Simulation summary

Q: What does derived from HSE06, and from the study of self-trapping (r²SCAN, with the carrier's self-interaction removed), with any spin-orbit correction give for CsOH (space group Cmc2_1, orthorhombic)?
A: The calculated energy gap, corrected for any spin-orbit coupling, minus the depth of the self-trapped hole (STH) state measured from the VBM is 2.29 eV.

Q: What does derived from HSE06, and from the study of self-trapping (r²SCAN, with the carrier's self-interaction removed), with any spin-orbit correction give for Cs2AgAlF6 (space group Fm-3m, cubic)?
A: The calculated energy gap, corrected for any spin-orbit coupling, minus the depth of the self-trapped hole (STH) state measured from the VBM is 1.68 eV.

Task: estimate the derived from HSE06, and from the study of self-trapping (r²SCAN, with the carrier's self-interaction removed), with any spin-orbit correction result for Na6LiAl3Ge2O12 (space group Pc, monoclinic).
Answer: calculated energy gap, corrected for any spin-orbit coupling, minus the depth of the self-trapped hole (STH) state measured from the VBM 2.61 eV

Q: What does derived from HSE06, and from the study of self-trapping (r²SCAN+rVV10, with the carrier's self-interaction removed), with any spin-orbit correction give for Na11CuSi12O12N12 (space group P1, triclinic)?
A: The calculated energy gap, corrected for any spin-orbit coupling, minus the depth of the self-trapped hole (STH) state measured from the VBM is 1.80 eV.